First-principles data

Hf<sub>5</sub>NbC<sub>6</sub> (hafnium niobium carbide) [No. 12] | DFT-PBE | unit cell volume (24 atoms) 295.0 Å³ | volume per atom 12.29 Å³
SrIrO<sub>6</sub>I [No. 149] | r2SCAN+rVV10 | unit cell volume (Z = 1) 127.0 Å³ | volume per atom 14.11 Å³
Be4AlO4N [Imm2] | DFT (r2SCAN) | unit cell volume 152.2 Å³ | number of atoms in the cell 20
BSiAsN<sub>4</sub> [No. 146] | PET-OMat-S (machine-learned potential) | unit cell volume (hexagonal axes) 278.1 Å³ | number of formula units Z 3
Ca2Hg3Si [R-3m] | DFT-PBE | unit cell volume (hexagonal axes, 18 atoms) 440.0 Å³
ordered Ga<sub>0.25</sub>Al<sub>0.75</sub>P<sub>0.75</sub>Sb<sub>0.25</sub> [No. 25] | OFR2 | unit cell volume (8 atoms) 178.1 Å³
ZrTi3Si2Ge2 [Pmmm] | PET-MAD-S 1.6 (machine-learned potential) | unit cell volume (8 atoms) 128.7 Å³
InGaAlSb<sub>3</sub> (indium gallium aluminum antimonide) [No. 44] | DFT-PBEsol | unit cell volume 369.1 Å³ | number of formula units Z 2
Ti-Cu-Bi compound Ti<sub>5</sub>CuBi<sub>3</sub> [No. 193] | DFT (r2SCAN) | unit cell volume 336.2 Å³ | number of formula units Z 2
Pt<sub>3</sub>Sb (platinum antimonide) [No. 139] | DFT (r2SCAN) | unit cell volume (16 atoms) 269.0 Å³
Cu<sub>2</sub>InScO<sub>4</sub> (copper indium scandium oxide) [No. 164] | MACE-MPA-0 (machine-learned potential) | unit cell volume 109.9 Å³ | number of formula units Z 1
lithium metaborate (LiBO<sub>2</sub>) [No. 14] | PET-MAD (a learned potential that was trained on r2SCAN), at its own relaxed structure and not DFT's | unit cell volume (Z = 4) 147.0 Å³